| crystal | symmetry | case | method | remark | result |
|---|---|---|---|---|---|
| TiKCs2F6 | Immm | - | r²SCAN+U shifted to the HSE06 gap | - | energy at which direct absorption first reaches 1 per micrometre 7.45 eV; calculated optical absorption onset relative to Eg 4.19 eV; energy at which direct absorption first reaches 10 per micrometre 8.25 eV; linear absorption coefficient (direct transitions, 589 nm) 0.00 per μm; ideal solar cell efficiency η (thickness L = 0.5 μm, direct absorption) 0.2 % |
| TiMnTe2 | P-3m1 | double counting: fixed, bands: pbesol, kelvin: 600 | PBEsol+DMFT at 600 K with a fixed double counting | - | magnetic-ion contribution to the states at the poorer edge of the DMFT gap (0 if there is no gap or a wide band sets it) 0.00 %; DMFT average long-lived local moment per Mn atom 3.96 μB |
| Tl2KCs2Br7 | I4/mmm | - | HSE | - | calculated E_gap 0.0 eV |
| W3V | P4/mmm | - | GGA-PBEsol | - | volume 15 Å³/atom |
| CuAgSO4 | I-4 | - | HSE | - | high-frequency dielectric constant ε∞ 3.11; real part of the refractive index 1.76; n_max − n_min 0.035; reflectivity below the band gap 0.076; electronic dipole polarizability 9.20 Å³ per formula unit |
| CaLa4Cu6S10 | P-1 | - | r²SCAN | - | linear pressure coefficient of Eg -2.8 meV/GPa; calculated dE_g/d ln V 0.21 eV; calculated direct-gap volume deformation potential aV -0.59 eV; K 75.5 GPa |
| PdFeBr4 | I-4 | - | r²SCAN+U+rVV10 shifted to the HSE06 gap | - | calculated optical absorption onset relative to Eg 0.12 eV; energy at which direct absorption first reaches 10 per micrometre 2.55 eV; linear absorption coefficient (direct transitions, 589 nm) 0.00 per μm; ideal solar cell efficiency η (thickness L = 0.5 μm, direct absorption) 13.0 % |
| ZnF2(100)–Sn(100) interface | - | - | r²SCAN+rVV10 | this method failed a lab check: a work of adhesion's change between two substrates | reversible work per unit area to separate the interface into two free surfaces 0.27 J m-2; work of adhesion (capped at twice the metal surface energy) 0.27 J m-2; contact angle θ 123 deg |
| AlNi7Si2 | I4/mmm | - | r²SCAN | - | plasma energy 3.56 eV; Fermi-surface rms average of vF 3.99 ×10⁵ m/s; interconnect figure of merit ρλ 16.6 ×10⁻¹⁶ Ω m²; lowest Drude plasma frequency 3.35 eV; largest principal value of ωp 3.95 eV; ρ × λ (best axis) 12.7 ×10⁻¹⁶ Ω m² |
| B3P2Sb | Imm2 | - | r²SCAN | - | calculated largest Eg near the Fermi energy 0.719 eV; calculated energy gap between occupied and unoccupied states 0.719 eV |
| Ni2AgPb | I4/mmm | - | MVS | - | density of states within about 0.4 eV of the Fermi energy 0.574 states/eV per atom |
| PdY2SrO6 | P2_1/c | - | r²SCAN | - | volume 14 Å³/atom |
| VSr2O4 | I4/mmm | at the lattice parameters of Sr2SiO4 | GGA-PBEsol | - | net magnetic moment μ 0.1 μB/atom |
| CoAl2Br8 | C2/m | - | r²SCAN+U+rVV10 | - | net magnetic moment μ 0.0 μB/atom |
| InNiS2 | Cc | - | r²SCAN | - | volume 21 Å³/atom |
| AgReO4 | I41/a | - | r²SCAN | - | electric field gradient Vzz at O 3.47 ×10²¹ V/m²; η of the EFG at O 0.48; O quadrupolar coupling constant CQ (absolute value) 2.15 MHz; highest NQR transition frequency for O 0.619 MHz |
| Mo2MnB2 | P4/mbm | (100) surface, ending in B over Mo | r²SCAN | - | vacuum work function 4.4 eV |
| TiBa4Sb4 | P4_2/nmc | antimony-site tin (Sn_Sb), at the defect's most favorable μ limit | r²SCAN+rVV10 with HSE06 band edges | - | ΔHf (EF = E_VBM + Eg/2) 1.38 eV |
| In2GeCl6 | P-3m1 | - | DD-RSH-CAM | - | calculated E_gap 2.6 eV |
| NbS4 | P-1 | - | r²SCAN+rVV10 | - | formation energy -0.8 eV/atom |
| Y3Gd2CaNaO5Br2Cl4 | Cm | - | r²SCAN | - | largest local moment 6.88 μB; magnetization 0.00 T; energy of the lowest non-ferromagnetic order relative to the ferromagnetic state -13 meV per magnetic atom |
| Rh2CoSr2 | P-3m1 | double counting: fixed, bands: pbesol, kelvin: 600 | PBEsol+DMFT at 600 K with a fixed double counting, paramagnetic | - | DMFT spectral gap in the paramagnetic state 0.0 eV; correlation-induced mass enhancement calculated with DMFT 4.00; DMFT-calculated electronic heat capacity coefficient per f.u. 60.2 mJ/(mol K²); largest long-lived local moment of the paramagnet along a single axis from dynamical mean-field theory 1.61 μB; largest DMFT instantaneous on-site magnetic moment (z component) 1.89 μB |
| CdSiSb2 | I-42d | - | HSE | - | volume 30 Å³/atom |
| Fe6O7F5 | C2 | - | r²SCAN+U | - | rms displacement of Fe along the a axis at 298 K 0.072 Å; b-axis RMS displacement of Fe at 298 K 0.067 Å; rms displacement of Fe along c at 298 K 0.078 Å; rms displacement of O along the a axis at 298 K 0.086 Å; b-axis RMS displacement of O at 298 K 0.075 Å; rms displacement of O along c at 298 K 0.091 Å |